Simulation summary

crystal; space group; theory; result
Mn₃Si; Fm3̄m; MACE-MPA-0 (machine-learned potential); "volume of the unit cell 174.1 Å³; number of formula units Z 4"
SnCa₆S₈; Fm3̄m; SCAN; "unit cell volume 1447 Å³; number of atoms in the cell 60; volume per atom 24.11 Å³"
ZnPtC₄N₄; P4₂/mcm; r2SCAN+rVV10; "unit cell volume 378.4 Å³; number of formula units Z 2"
MoWGe₂Si₂; Cm; GGA-PBE; "volume of the conventional unit cell 348.4 Å³; number of formula units Z 4"
Al₃Ir₂; P3̄m1; GGA-PBEsol; volume of the conventional unit cell (Z = 1) 77.17 Å³
HgCdSe₂; P4̄m2; Stillinger-Weber (force field); "unit-cell volume 111.7 Å³; number of formula units Z 1"
BiPbIn₃; I4mm; r²SCAN; "unit-cell volume 339.2 Å³; number of formula units Z 2; volume per atom 33.92 Å³"
Hf₂N₂O; Cm; GGA-PBEsol; "volume of the unit cell 348.7 Å³; number of formula units Z 6"
Mg₇Am₆H₂₆; C2/m; r²SCAN; "unit-cell volume (78 atoms) 865.0 Å³; volume per atom 11.09 Å³"
NiPdPtFe; Pmmm; MACE-MPA-0 (machine-learned potential); "cell volume V (Z = 1) 54.81 Å³; volume per atom 13.70 Å³"
ZrMoN2; P312; GGA-PBEsol; "cell volume (12 atoms) 130.2 Å³; volume per atom 10.85 Å³"
Ce2O2Cl5; Cmmm; GGA-PBEsol; "unit cell volume 471.2 Å³; number of formula units Z 2"